tetragonal intermetallic TaMoCo (I4mm, tetragonal)
functional: PBEsol
bulk modulus B: 227 GPa

Ti5Si3 (P63/mcm), at 600 K
functional: r2SCAN
remark: metallic, and in good metals electrons carry most of the heat; by r2SCAN, their part is 16 W/(m K) at 300 K; the lattice part leaves out scattering by electrons, so may be too high
phononic part of the thermal conductivity: 7.6 W/mK
lattice thermal conductivity κ_pure of isotopically pure material: 7.8 W/mK
polycrystalline lattice thermal conductivity (100 nm grain size): 5.7 W/mK
thermal diffusivity due to phonons: 2.9 mm²/s
C_V/V: 2.60 MJ/(m³ K)
C_v-weighted anharmonic phonon linewidth as % of frequency: 1.1

tetragonal Al2CdGeAs4 (I-42m, tetragonal)
functional: r2SCAN
computed electronic band gap: 1.36 eV

orthorhombic intermetallic ZrPt5Al (Cmmm, orthorhombic), (010) surface plane
functional: r2SCAN
γ_surf: 1.97 J m⁻²

SrPt2GaAl (I-4m2)
functional: MACE-MPA-0 (machine-learned potential)
C44: 35.30 GPa
Voigt-Reuss-Hill Poisson ratio ν_VRH: 0.354
v_L (polycrystal): 3.520 km s⁻¹
transverse wave speed c_T in a polycrystalline solid: 1.675 km s⁻¹
θ_D^el: 205.4 K

hexagonal barium mercury oxide (BaHgO2) (P6_3/mmc, hexagonal)
functional: PBEsol
min. optical phonon freq. at Γ (imag. as negative): 21.07 cm-1
one-third of the trace of the high-frequency dielectric tensor: 3.690
static refractive index n(0) averaged over directions: 1.921

monoclinic SnH2F2 (C2/c, monoclinic), at 1 GPa
functional: HSE06+D3
remark: doubtful: it relaxed to a cell whose proportions differ from the given one's by over 8%
average volume per atom: 13.0 Å^3/atom

NbW3CN3 (Pmm2)
functional: r2SCAN
λ: 0.755
electron mean free path at 300 K: 4.611 nm